{"formula": "(110)-oriented Sr6Mg23 surface", "sg": "Fm-3m, cubic", "case": "terminated by 2 Sr over a half layer of Mg and 2 Mg", "xc": "r²SCAN", "scalar surface stress ½ Tr f (positive if tensile) [N/m]": 0.3}
{"formula": "(111)-oriented rock salt ScBi surface", "case": "terminated by a half layer of Sc over Bi", "xc": "r2SCAN+rVV10", "scalar surface stress ½ Tr f (positive if tensile) [N/m]": -0.9}
{"formula": "TlPrMo2O8", "sg": "P4/nnc", "case": "(201) surface, ending in O (out of Mo2O2) over O, half a plane of Mo2O2, O, TlPrO2, O, O, Mo2O (out of Mo2O2) and O", "xc": "r²SCAN", "remark": "4f levels left out", "scalar surface stress ½ Tr f (positive if tensile) [N/m]": 0.9}
{"formula": "(101)-oriented LaCrS3 surface", "sg": "Pnma, orthorhombic", "case": "terminated by S over La", "xc": "r²SCAN", "scalar surface stress ½ Tr f (positive if tensile) [N/m]": 1.0}
{"formula": "Pd3Te2", "sg": "Cmcm", "case": "(001) surface, ending in half a plane of Te over Pd", "xc": "r²SCAN", "scalar surface stress ½ Tr f (positive if tensile) [N/m]": 0.8}
{"formula": "(101)-oriented YRh4B4 surface", "sg": "P42/nmc, tetragonal", "case": "terminated by B over a half layer of Y and Rh", "xc": "r²SCAN", "scalar surface stress ½ Tr f (positive if tensile) [N/m]": 2.1}
{"formula": "La4IrO7", "sg": "C2/m", "case": "(30-2) surface, ending in 2 O (out of La2IrO7) over La, La2IrO5 (out of La2IrO7) and La", "xc": "r²SCAN", "scalar surface stress ½ Tr f (positive if tensile) [N/m]": 0.9}
{"formula": "(110)-oriented ThAs surface", "sg": "Fm-3m, cubic", "case": "terminated by ThAs over ThAs", "xc": "r2SCAN+rVV10", "scalar surface stress ½ Tr f (positive if tensile) [N/m]": 1.3}